lithium silver oxide Li5AgO4 (No. 12)
functional: SCAN
median of the optical transition energies: 4.495 eV

SbOI (No. 129)
functional: HSE06+BSE
median of the optical transition energies: 4.354 eV

Ca2Pb4Te3Se3 (No. 47)
functional: LAK
median of the optical transition energies: 3.314 eV